DFT results

At the PBE level, Ag₃Co₃Sn₂ [R3̄m, #166] shows a cell volume V (hexagonal axes, 24 atoms) of 387.6 Å³. According to PBEsol, CsPS3 [Immm] has a unit cell volume (20 atoms) of 592.0 Å³. According to r2SCAN, Ni₂CrS₄ [Imma, #74] has a volume of the unit cell (Z = 4) of 445.8 Å³ and a volume per atom of 15.92 Å³. According to PET-MAD (a learned potential that was trained on r2SCAN), at its own relaxed structure and not DFT's, NaClO₃ [P2₁3, #198] has a unit-cell volume of 278.8 Å³, a number of atoms in the cell of 20 and a volume per atom of 13.94 Å³. According to r2SCAN+rVV10, Sc₂Si₅Sb₃ [P2₁/m, #11] has a unit-cell volume of 1898 Å³ and a number of formula units Z of 8. At the r2SCAN+rVV10 level, C₂₀H₂₅NO₄ [P1, #1] shows a unit-cell volume of 444.5 Å³, a number of formula units Z of 1 and a volume per atom of 8.890 Å³. At the r2SCAN level, ZnSe [P6₃mc, #186] shows a volume of the conventional unit cell (Z = 10) of 454.7 Å³ and a volume per atom of 22.74 Å³. At the PET-OMAD-S (machine-learned potential) level, ordered Hf₀.₅Zr₀.₅Ge [P4/mmm, #123] shows a volume of the conventional unit cell (4 atoms) of 78.14 Å³ and a volume per atom of 19.53 Å³. At the PBEsol level, EuMg2Au [Cmcm] shows a cell volume of 380.8 Å³ and a number of atoms in the cell of 16. At the r2SCAN level, YHf₃N₃ [R3̄m, #166] shows a unit cell volume (hexagonal axes) of 589.3 Å³ and a number of formula units Z of 6. At the PET-OMat-S (machine-learned potential) level, In₃AsSb₂ [P6₃mc, #186] shows a unit cell volume of 410.9 Å³ and a number of atoms in the cell of 12. At the r2SCAN+rVV10 level, Cr₃Co₃Ir₂ [P6̄m2, #187] shows a volume of the conventional unit cell of 91.59 Å³ and a number of atoms in the cell of 8. According to r2SCAN, CaZn2BeO4 [I-42m] has a cell volume (16 atoms) of 171.7 Å³. According to PET-OMat-S (machine-learned potential), In4AlSb5 [I-4] has a unit-cell volume of 703.2 Å³ and a number of formula units Z of 2. At the r2SCAN level, AlNb₂B₆ [P6/mmm, #191] shows a volume of the conventional unit cell (Z = 1) of 80.52 Å³. According to r2SCAN, L10 NiCu has a cell volume of 21.73 Å³ and a number of atoms in the cell of 2. According to MS1, Au₂Pb₅ [R3̄m, #166] has a unit cell volume (hexagonal axes, Z = 3) of 598.0 Å³. At the r2SCAN level, LaGeO₂(PO₄) [P2₁/c, #14] shows a conventional cell volume of 900.0 Å³ and a number of atoms in the cell of 72. According to r2SCAN, Mg₂Zn₃Te₂O₃ [P1, #1] has a volume of the unit cell of 173.5 Å³ and a number of atoms in the cell of 10. At the r2SCAN level, Li4Au2InSn [R3m] shows a volume of the unit cell (hexagonal axes, Z = 3) of 408.2 Å³. At the HSE06 level, CaZn₂N₂ [P3̄m1, #164] shows a cell volume V of 61.65 Å³ and a number of formula units Z of 1. According to r2SCAN, Zr₂O [P312, #149] has a conventional cell volume of 288.4 Å³ and a number of atoms in the cell of 18. According to HSE06, Mg10Ni5Sc4O21 [C2/m] has a unit-cell volume of 798.4 Å³ and a number of atoms in the cell of 80. At the LAK level, hcp Ru [P6₃/mmc, #194] shows a cell volume (2 atoms) of 28.10 Å³. According to LDA, CsGeI₃ [Pnma, #62] has a unit cell volume (20 atoms) of 756.7 Å³. According to PET-OMat-S (machine-learned potential), Ti₄CrN₃ [P6₃/mmc, #194] has a unit cell volume of 178.1 Å³ and a number of formula units Z of 2. According to PET-OMat-S+D3(BJ) (machine-learned potential), Ga₂TeSe [P6̄m2, #187] has a cell volume of 217.4 Å³ and a number of formula units Z of 2. According to PBE+D3(BJ), AlGaN₂ [P3m1, #156] has a unit cell volume of 181.4 Å³ and a number of formula units Z of 3. At the r2SCAN+rVV10 level, AgTe₂ [P3̄m1, #164] shows a cell volume V of 78.66 Å³ and a number of atoms in the cell of 3. According to MACE-MPA-0 (machine-learned potential), SnPb₂TeO₄Br₂ [Amm2, #38] has a unit cell volume (Z = 2) of 420.8 Å³. At the r2SCAN level, KW2SbO8 [P-1] shows a conventional cell volume of 368.9 Å³ and a number of formula units Z of 2. At the r2SCAN+rVV10 level, BeAl₂Sn₂N₄ [Pmn2₁, #31] shows a unit cell volume (Z = 8) of 934.6 Å³ and a volume per atom of 12.98 Å³.